Simulation summary

Calculations on HfNbMn4 in F-43m with r2SCAN yield a Hf 5d PDOS per atom integrated over occupied states of 3.2, an occupied Hf 5d band centre relative to E_F of -2.10 eV, a Nb 4d PDOS per atom integrated over occupied states of 4.5, an occupied Nb 4d band centre relative to E_F of -1.87 eV, a Mn 3d PDOS per atom integrated over occupied states of 5.7 and an occupied Mn 3d band centre relative to E_F of -2.89 eV. With r2SCAN, we obtain for Fe5Co4 in I4/mmm a Fe 3d PDOS per atom integrated over occupied states of 6.7, an occupied Fe 3d band centre relative to E_F of -3.03 eV, a Co 3d PDOS per atom integrated over occupied states of 7.7 and an occupied Co 3d band centre relative to E_F of -2.99 eV. Calculations on Ag3CoCl2F6 in P-1 with r2SCAN+U yield a F 2p PDOS per atom integrated over occupied states of 5.7 and an occupied F 2p band center relative to the valence band maximum of -3.58 eV. Calculations on C8H11N5O4 in P-1 with r2SCAN+rVV10 yield a C 2p PDOS per atom integrated over occupied states of 2.3, an occupied C 2p band center relative to the valence band maximum of -4.97 eV, a H 1s PDOS per atom integrated over occupied states of 0.6, an occupied H 1s band center relative to the valence band maximum of -5.92 eV, an O 2p PDOS per atom integrated over occupied states of 4.7 and an occupied O 2p band center relative to the valence band maximum of -2.74 eV. With r2SCAN, we obtain for CaInGa in P-6m2 an In 5s PDOS per atom integrated over occupied states of 1.2, an occupied In 5s band centre relative to E_F of -6.33 eV, an In 5p PDOS per atom integrated over occupied states of 2.5, an occupied In 5p band centre relative to E_F of -2.85 eV, a Ga 4s PDOS per atom integrated over occupied states of 1.2 and an occupied Ga 4s band centre relative to E_F of -6.88 eV. Calculations on YBi3Mo2O12 in C2/c with r2SCAN yield an Y 4d PDOS per atom integrated over occupied states of 1.1, an occupied Y 4d band center relative to the valence band maximum of -2.59 eV, a Bi 6s PDOS per atom integrated over occupied states of 1.8, an occupied Bi 6s band center relative to the valence band maximum of -7.63 eV, a Bi 6p PDOS per atom integrated over occupied states of 1.2 and an occupied Bi 6p band center relative to the valence band maximum of -3.48 eV. Calculations on Rb3BeH5 in I4/mcm with r2SCAN yield a Rb 4p PDOS per atom integrated over occupied states of 6.0, an occupied Rb 4p band center relative to the valence band maximum of -10.69 eV, a H 1s PDOS per atom integrated over occupied states of 1.3 and an occupied H 1s band center relative to the valence band maximum of -1.74 eV. With r2SCAN, we obtain for La8FeAg2 in C2/m an Ag 4d PDOS per atom integrated over occupied states of 9.7 and an occupied Ag 4d band centre relative to E_F of -5.15 eV. With r2SCAN, we obtain for Sr2In12Ga in P4/nbm a Ga 4p PDOS per atom integrated over occupied states of 2.2 and an occupied Ga 4p band centre relative to E_F of -3.84 eV. Calculations on Ti2CoRh in P4/mmm with r2SCAN yield a Ti 3d PDOS per atom integrated over occupied states of 2.9, an occupied Ti 3d band centre relative to E_F of -2.45 eV, a Co 3d PDOS per atom integrated over occupied states of 7.8, an occupied Co 3d band centre relative to E_F of -2.59 eV, a Rh 4d PDOS per atom integrated over occupied states of 8.3 and an occupied Rh 4d band centre relative to E_F of -3.81 eV. Calculations on η-Ti4Ni2N with r2SCAN yield a Ti 3d PDOS per atom integrated over occupied states of 2.8, an occupied Ti 3d band centre relative to E_F of -2.13 eV, a Ni 3d PDOS per atom integrated over occupied states of 8.8, an occupied Ni 3d band centre relative to E_F of -2.58 eV, a N 2p PDOS per atom integrated over occupied states of 4.2 and an occupied N 2p band centre relative to E_F of -5.18 eV. Calculations on YFeSn2 in P-1 with r2SCAN yield a Sn 5p PDOS per atom integrated over occupied states of 2.9 and an occupied Sn 5p band centre relative to E_F of -2.91 eV. Calculations on MoCo8 in I4/mmm with r2SCAN yield a Mo 4d PDOS per atom integrated over occupied states of 5.5, an occupied Mo 4d band centre relative to E_F of -3.28 eV, a Co 3d PDOS per atom integrated over occupied states of 7.7 and an occupied Co 3d band centre relative to E_F of -2.88 eV. Calculations on YFeIrGe2 in I-4m2 with r2SCAN yield an Y 4d PDOS per atom integrated over occupied states of 2.1, an occupied Y 4d band centre relative to E_F of -2.93 eV, a Fe 3d PDOS per atom integrated over occupied states of 6.8, an occupied Fe 3d band centre relative to E_F of -2.69 eV, an Ir 5d PDOS per atom integrated over occupied states of 8.1 and an occupied Ir 5d band centre relative to E_F of -3.39 eV. With r2SCAN+rVV10, we obtain for C13H12AlCl3N2 in P-1 a N 2p PDOS per atom integrated over occupied states of 3.9, an occupied N 2p band center relative to the valence band maximum of -5.33 eV, a H 1s PDOS per atom integrated over occupied states of 0.7, an occupied H 1s band center relative to the valence band maximum of -5.62 eV, an Al 3p PDOS per atom integrated over occupied states of 0.8 and an occupied Al 3p band center relative to the valence band maximum of -3.46 eV. Calculations on U2Mo3Ge4 in P21/c with r2SCAN yield a Ge 4s PDOS per atom integrated over occupied states of 1.2, an occupied Ge 4s band centre relative to E_F of -9.24 eV, a Ge 4p PDOS per atom integrated over occupied states of 2.6 and an occupied Ge 4p band centre relative to E_F of -3.39 eV. With r2SCAN, we obtain for Ta4CoNi in I422 a Ta 5d PDOS per atom integrated over occupied states of 4.0, an occupied Ta 5d band centre relative to E_F of -2.26 eV, a Co 3d PDOS per atom integrated over occupied states of 7.8, an occupied Co 3d band centre relative to E_F of -2.22 eV, a Ni 3d PDOS per atom integrated over occupied states of 8.7 and an occupied Ni 3d band centre relative to E_F of -2.89 eV. With r2SCAN, we obtain for TcAlGe in I4mm a Ge 4p PDOS per atom integrated over occupied states of 2.7 and an occupied Ge 4p band center relative to the valence band maximum of -4.19 eV. Calculations on ferroelectric LiNbO3 in R3c with r2SCAN yield a Nb 4d PDOS per atom integrated over occupied states of 2.5, an occupied Nb 4d band center relative to the valence band maximum of -3.25 eV, an O 2p PDOS per atom integrated over occupied states of 4.9 and an occupied O 2p band center relative to the valence band maximum of -1.82 eV. With r2SCAN, we obtain for Ca8RhPd2 in Cm a Rh 4d PDOS per atom integrated over occupied states of 9.1, an occupied Rh 4d band centre relative to E_F of -1.85 eV, a Pd 4d PDOS per atom integrated over occupied states of 9.7 and an occupied Pd 4d band centre relative to E_F of -2.93 eV. Calculations on In5Ga2Sn4 in C2/m with r2SCAN yield an In 5s PDOS per atom integrated over occupied states of 1.3, an occupied In 5s band centre relative to E_F of -4.74 eV, an In 5p PDOS per atom integrated over occupied states of 1.7, an occupied In 5p band centre relative to E_F of -3.56 eV, a Ga 4s PDOS per atom integrated over occupied states of 1.3 and an occupied Ga 4s band centre relative to E_F of -5.52 eV. Calculations on Y4GaGeN in Cmcm with r2SCAN yield an Y 4d PDOS per atom integrated over occupied states of 1.8, an occupied Y 4d band centre relative to E_F of -2.48 eV, a Ga 4s PDOS per atom integrated over occupied states of 1.2, an occupied Ga 4s band centre relative to E_F of -6.24 eV, a Ga 4p PDOS per atom integrated over occupied states of 2.7 and an occupied Ga 4p band centre relative to E_F of -1.44 eV. Calculations on Ba6Y2W3O18 in R-3m with r2SCAN yield an O 2p PDOS per atom integrated over occupied states of 5.0 and an occupied O 2p band center relative to the valence band maximum of -1.96 eV. With r2SCAN, we obtain for Ru2TiAl in P4/mmm a Ru 4d PDOS per atom integrated over occupied states of 7.5, an occupied Ru 4d band centre relative to E_F of -2.21 eV, a Ti 3d PDOS per atom integrated over occupied states of 2.7, an occupied Ti 3d band centre relative to E_F of -2.21 eV, an Al 3p PDOS per atom integrated over occupied states of 2.1 and an occupied Al 3p band centre relative to E_F of -3.41 eV.